Simulation summary

When orthorhombic Mg$_{2}$Cd$_{3}$Hg$_{3}$Se$_{8}$ [No. 16] is calculated with PET-OMAD-S+D3(BJ) (machine-learned potential), the unit cell volume is 431.2 Å³, the number of formula units Z is 1 and the volume per atom is 26.95 Å³.
When monoclinic Cd$_{2}$FeI$_{6}$ [No. 12] is calculated with r²SCAN+U+rVV10, the volume of the conventional unit cell (Z = 2) is 626.4 Å³.
When orthorhombic TeSeO$_{4}$ [No. 20] is calculated with DFT-PBEsol, the unit-cell volume is 335.9 Å³ and the number of atoms in the cell is 24.
When hexagonal PrPdHg [No. 189] is calculated with DFT-r2SCAN, the cell volume V is 208.4 Å³ and the number of formula units Z is 3.